film of cubic RuAl(110) on tetragonal CdGeAs2(101)
functional: r²SCAN+rVV10 with HSE06 band edges
remark: this method failed a lab check: a barrier's change between two metals on one substrate
n-SBH: -0.0331 eV
p-SBH: 0.487 eV

orthorhombic Ga6Mn6Hf (Imm2)
functional: r2SCAN meta-GGA
elastic stiffness constant C44: 69.1 GPa
elastic stiffness constant C55: 62.4 GPa
elastic stiffness constant C66: 63.7 GPa

orthorhombic AuLaSrTe3 (Pnma)
functional: HSE06 hybrid DFT
theoretical direct band gap: 1.41 eV
theoretical E_g (with SOC): 1.20 eV
theoretical minimum direct band gap with spin-orbit coupling: 1.20 eV

Ti4Ni2C (Fd-3m)
functional: r2SCAN meta-GGA
ρ: 5.83 g/cc
formation energy with respect to competing phases: -11 meV per atom
E_coh: 5.66 eV per atom
N(E_F): 0.87 per eV per atom

hexagonal RuTaGe (P-6m2), (11-20) surface, 6.4 Å film
functional: HSE06 hybrid DFT
theoretical bandgap: 0.0 eV

Fm-3m Ni(100) on P-31m BaSb2O6(10-12)
functional: r²SCAN+rVV10
remark: this method failed a lab check: work of separation
work per unit area to separate the interface into two free surfaces: 1.79 J/m2

monoclinic CuSnP2O8 (P21/m)
functional: r2SCAN meta-GGA
hole effective mass along the a axis: 13 m₀
b-axis hole mass m_h,b: 15 m₀

amorphous Al51Si49 oxynitride with 43% N
functional: r²SCAN+rVV10
remark: a learned potential made the glass
harmonic specific heat at 100 K: 0.205 kJ/(kg K)
harmonic specific heat at 150 K: 0.368 kJ/(kg K)
harmonic specific heat at 200 K: 0.514 kJ/(kg K)
harmonic specific heat at 250 K: 0.638 kJ/(kg K)
harmonic specific heat at room temperature: 0.741 kJ/(kg K)
harmonic specific heat at 400 K: 0.890 kJ/(kg K)

P2Se (C2/m)
functional: r²SCAN+rVV10
electron occupation of the 3p subshell per phosphorus atom: 3.2
electron occupation of the 4p subshell per selenium atom: 4.2
centroid of the occupied Se 4p PDOS (E_VBM = 0): -3.76 eV

monoclinic PdGeO4 (C2/m), H_i center
functional: r²SCAN+rVV10 with HSE06 band edges
remark: further charges may be stable
ZPL (h⁺ capture at q = 0): 2.15 eV
lattice relaxation energy for hole capture by the 0 charge state: 0.75 eV
avg. phonon energy (h⁺ capture at q = 0): 62 meV
lower bound on the HR factor for hole capture at charge 0: 12.1
ΔE_b (classical, nonradiative hole capture, q = 0): 0.66 eV
emission peak energy for radiative hole capture in charge state 0: 1.40 eV

Ni54Ta40P6 metallic glass
functional: r2SCAN meta-GGA
remark: a learned potential made the glass; some cells are partly ordered
mass density: 12.9 g/cc

Ti3GaB (Pm-3m)
functional: HSE06 hybrid DFT
lowest optical phonon frequency at Γ (imaginary shown as negative): 156.7 cm^-1

orthorhombic ordered Ge0.125Si0.875 (Pmn21), Va_Si⁰ center (site 6 of 7), 32-atom cell
functional: mBJ
theoretical E_LUMO − E_HOMO: 0.000 eV

rhombohedral LuRbO2 (R-3m), at 300 K
functional: r2SCAN meta-GGA
phonon frequency below which 50% of the heat is carried for a grain size of 100 nm: 95 cm^-1
phonon frequency below which 90% of the heat is carried for a grain size of 100 nm: 166 cm^-1

monoclinic CuBi2SbO6 (P21/c), Bi_Cu center
functional: r²SCAN with HSE06 band edges
remark: further charges may be stable
ZPL (h⁺ capture at q = 0): 1.68 eV
lattice relaxation energy for hole capture by the 0 charge state: 0.78 eV
avg. phonon energy (h⁺ capture at q = 0): 27 meV
ΔE_b (classical, nonradiative hole capture, q = 0): 0.26 eV
emission peak energy for radiative hole capture in charge state 0: 0.89 eV
FWHM at room temperature of the luminescence from hole capture by a centre of charge 0: 0.49 eV

tavorite-type LiMnPO4F
functional: r²SCAN+U
V/N: 11 A^3/atom

monoclinic Hg2Pb4Se2TeS3 (C2), on the lattice of Cd4Hg2Se2TeS3
functional: rev-vdW-DF2
density of electronic states g(E) within roughly 0.4 eV on either side of the Fermi level: 0.254 states/eV per atom

monoclinic KH2PO2 (C2/c)
functional: r2SCAN meta-GGA
modulus of elasticity in shear: 8.6 GPa
Young's modulus (Y): 22.5 GPa
ν: 0.30
ρ: 2.05 g/cc
incompressibility K: 16.4 GPa
universal elastic anisotropy index: 1.1

orthorhombic Sn2Au (Pbca), (001) surface, Sn-terminated, with Au beneath
functional: r2SCAN meta-GGA
work function: 4.3 eV

hexagonal AlSrGe (P63/mmc)
functional: r2SCAN meta-GGA
elastic stiffness constant C11: 124 GPa
elastic stiffness constant C12: 39.3 GPa
elastic stiffness constant C13: 24.5 GPa
elastic stiffness constant C33: 58.8 GPa
elastic stiffness constant C44: 40.7 GPa

monoclinic AlAg3Mg (P21/c)
functional: r2SCAN meta-GGA
V/N: 17 A^3/atom

rhombohedral TiSe2 (R-3m)
functional: DFT-LDA
density of electronic states g(E) within roughly 0.2 eV on either side of the Fermi level: 0.334 states/eV per atom

SrGa2Sb2O7 (R32)
functional: r2SCAN meta-GGA
remark: signs depend on the cell's orientation
nonlinear optical coefficient d11: -2.97 pm/V

triclinic C13H11FeN2O9 (P-1)
functional: r²SCAN+rVV10
average volume of nitrogen atoms by Bader partitioning: 10.3 Å^3
average volume of hydrogen atoms by Bader partitioning: 4.2 Å^3
average volume of iron atoms by Bader partitioning: 8.1 Å^3
average volume of carbon atoms by Bader partitioning: 8.9 Å^3
average volume of oxygen atoms by Bader partitioning: 17.1 Å^3

orthorhombic CH7ClCuN2O6 (Pnma)
functional: r²SCAN+rVV10
E_hull: 464 meV per atom
E_coh: 3.63 eV per atom
ρ: 2.35 g/cc

orthorhombic In3Zn3Ti2 (Pmmm)
functional: r2SCAN meta-GGA
d_NN(Zn–In): 2.83 Å
distance between nearest zinc atoms: 2.83 Å
d_NN(Ti–In): 2.88 Å
distance between nearest indium atoms: 2.93 Å

Ni5Sb(PO4)6 (R3)
functional: r²SCAN+U
normalized volume derivative of the magnetic moment, (V/M)(dM/dV): 0.24
incompressibility K: 106 GPa

trigonal PtNiAl3 (P3m1)
functional: GW (G₀W₀@PBE)
theoretical bandgap: 0.0 eV

FeTa2S6 (Cm)
functional: HSE06 + SOC
carrier concentration n = p in the undoped material at 900 K: 1.1e+16 per cm³

monoclinic Ca5SrS6 (C2/m)
functional: DFT (PBEsol)
bulk modulus: 60 GPa

tetragonal Al2CoFe (I4/mmm)
functional: r2SCAN meta-GGA
elastic stiffness constant C11: 323 GPa
elastic stiffness constant C12: 67.2 GPa
elastic stiffness constant C13: 107 GPa
elastic stiffness constant C33: 220 GPa
elastic stiffness constant C44: 129 GPa
elastic stiffness constant C66: 121 GPa

Ba2SH2 (I4/mmm)
functional: DFT (PBEsol)
CBM effective mass: 0.50 m₀